Crystal, Space group, System, experiment, Theory, Remark, Result
"cubic lanthanum dihydride (111) contact on rhombohedral KNdTe2(10-11), coincidence cell 4", -, -, -, r2SCAN+rVV10 with HSE06 band edges, this method failed a lab check: a barrier's change between two metals on one substrate; 4f levels left out, n-type Schottky barrier height 0.0485 eV; p-type Schottky barrier height 1.54 eV
CoFeB, I4/mcm, random alloy, -, r2SCAN, -, enthalpy of mixing -8.3 meV/atom; solid-solution interaction parameter W -0.050 eV per shared site; spin magnetisation per atom 1.24 μ_B/atom; density 7.85 g cm⁻³; relative volume of mixing ΔV_mix/V_Vegard -0.2 %
Y3AuO, Cmcm, -, -, "r2SCAN, for the best-conducting or the mean polarisation", above a zero of ε1 at 1.22 eV that is too damped to count, lowest plasmon excitation energy (polarization-averaged or polarized along the best-conducting direction) 12.68 eV
KInO2, R-3m, -, -, MACE-MPA-0 (machine-learned potential), -, V/N 18 Å^3/atom
Sn2CSi5, P-42m, -, -, PBEsol, -, lowest ω_opt(Γ) (< 0 if imaginary) 39.32 cm^-1
Th3OsTe2, Pnma, -, -, HSE06, -, magnetization M 0.0 μ_B/atom
Ni3AuGa2, P4/mmm, -, -, r2SCAN, -, EFG tensor eigenvalue V_zz for Ga 0.49 ×10²¹ V/m²; asymmetry parameter of the electric field gradient at Ga 0.00; abs(C_Q) for Ga 2.04 MHz; highest Ga NQR frequency 1.02 MHz
Fe2Co3Cu3, P-4m2, -, -, PET-OMat-S (machine-learned potential), -, arithmetic mean of the Voigt and Reuss shear moduli 69.31 GPa; isotropic Young's modulus in the Voigt–Reuss–Hill (VRH) scheme 181.8 GPa; c11 203.9 GPa; c12 134.8 GPa; c13 139.4 GPa; c33 214.0 GPa
Dy3ReO7, C2221, temperature: 300 K, -, r2SCAN, -, a-axis lattice thermal conductivity 2.5 W/m·K; b-direction phonon thermal conductivity k_ph 2.8 W/m·K; κ_ph ∥ c 4.3 W/m·K
WAu2Ni2, C2/m, -, -, AM05, -, D(E) averaged from about 0.2 eV below to about 0.2 eV above E_F 0.433 states/eV per atom
RbNaCeF6, P-31c, -, -, r2SCAN, -, calculated minimum direct energy gap 3.55 eV
NaTi8O13, P1, -, -, r2SCAN+U, -, average Bader charge of Na 0.91 e; average Bader charge of Ti 2.07 e; average Bader charge of O -1.34 e
C5H14AsNO4, P21, -, -, r2SCAN+rVV10, -, energy separation between the two highest valence bands 0.00 eV
rhombohedral bismuth selenide, R-3m, -, "Bi2Se3 (R-3m): Young's modulus = 58.6 GPa (thin film on sapphire, approximate value)", HSE06+D3, -, isotropic shear modulus 26.7 GPa; aggregate Young's modulus 67.1 GPa; orientation-averaged Poisson's ratio 0.256; c11 98.2 GPa; c12 27.3 GPa; c13 29.9 GPa
Cs2P2S5O, Imm2, -, -, HSE06, -, mean shortest distance from O to any other atom 1.651 Å
CsLi(NH2)2, P6222, -, -, r2SCAN, -, EFG tensor eigenvalue V_zz for Cs 12.1 ×10²¹ V/m²; asymmetry parameter of the electric field gradient at Cs 0.14; abs(C_Q) for Cs 1.00 MHz; highest Cs NQR frequency 0.214 MHz; EFG tensor eigenvalue V_zz for Li 0.152 ×10²¹ V/m²; asymmetry parameter of the electric field gradient at Li 0.58